{"compound": "CsCr(PO4)2", "space_group": "C2/m", "method": "r²SCAN+U", "states at the Fermi level per eV per atom of its element (Cr 3d)": 0.38, "states at the Fermi level per eV per atom of its element (P 3p)": 0.006, "states at the Fermi level per eV per atom of its element (O 2p)": 0.24}
{"compound": "LaInAl3", "space_group": "Imma", "method": "DFT (r2SCAN)", "states at the Fermi level per eV per atom of its element (La 5d)": 0.39, "states at the Fermi level per eV per atom of its element (La 4f)": 0.12, "states at the Fermi level per eV per atom of its element (In 5s)": 0.057, "states at the Fermi level per eV per atom of its element (In 5p)": 0.28, "states at the Fermi level per eV per atom of its element (Al 3p)": 0.20}
{"compound": "NbVMn", "space_group": "Imma", "method": "DFT (r2SCAN)", "states at the Fermi level per eV per atom of its element (Nb 4d)": 0.53, "states at the Fermi level per eV per atom of its element (V 3d)": 0.59, "states at the Fermi level per eV per atom of its element (Mn 3d)": 0.48}
{"compound": "Y3CuSi2", "space_group": "Pnma", "method": "DFT (r2SCAN)", "states at the Fermi level per eV per atom of its element (Y 4d)": 0.85, "states at the Fermi level per eV per atom of its element (Cu 3d)": 0.099, "states at the Fermi level per eV per atom of its element (Si 3p)": 0.20}
{"compound": "Pd3InBi2", "space_group": "Cmcm", "method": "DFT (r2SCAN)", "states at the Fermi level per eV per atom of its element (Pd 4d)": 0.31, "states at the Fermi level per eV per atom of its element (In 5s)": 0.11, "states at the Fermi level per eV per atom of its element (In 5p)": 0.42, "states at the Fermi level per eV per atom of its element (Bi 6s)": 0.064, "states at the Fermi level per eV per atom of its element (Bi 6p)": 0.50}
{"compound": "CoRh2Te6", "space_group": "C2/m", "method": "r²SCAN+rVV10", "states at the Fermi level per eV per atom of its element (Co 3d)": 0.53, "states at the Fermi level per eV per atom of its element (Rh 4d)": 0.37, "states at the Fermi level per eV per atom of its element (Te 5s)": 0.015, "states at the Fermi level per eV per atom of its element (Te 5p)": 0.52}
{"compound": "Ag5In4", "space_group": "P-1", "method": "DFT (r2SCAN)", "states at the Fermi level per eV per atom of its element (Ag 4d)": 0.055, "states at the Fermi level per eV per atom of its element (In 5s)": 0.13, "states at the Fermi level per eV per atom of its element (In 5p)": 0.38}
{"compound": "ZrRhAg2", "space_group": "I4/mmm", "method": "DFT (r2SCAN)", "states at the Fermi level per eV per atom of its element (Zr 4d)": 0.47, "states at the Fermi level per eV per atom of its element (Rh 4d)": 0.15, "states at the Fermi level per eV per atom of its element (Ag 4d)": 0.026}